1. Cu4Hg2Zn in R-3: a learned potential, quasi-harmonic to first order, on a structure that the potential relaxed and DFT didn't mean linear thermal expansion at 300 K by a learned potential 22.8 10⁻⁶/K, mean Grüneisen parameter at 300 K by a learned potential 2.63, thermal pressure coefficient at 300 K by a learned potential 7.20 MPa/K, thermal expansion along a at 300 K by a learned potential 23.0 10⁻⁶/K, thermal expansion along b at 300 K by a learned potential 23.0 10⁻⁶/K, thermal expansion along c at 300 K by a learned potential 22.4 10⁻⁶/K
2. C22H34O4 in #2: r2SCAN+rVV10 mean electron mass 6.30 electron masses
3. silver gold fluoride AgAu2F12 in #2: r2SCAN+rVV10 nearest neighbours (Au–F) 1.87 Å, nearest neighbours (Ag–F) 2.10 Å
4. cesium rubidium cadmium fluoride CsRb2CdF5 in #71: hybrid DFT (HSE06) calculated smallest direct gap 6.423 eV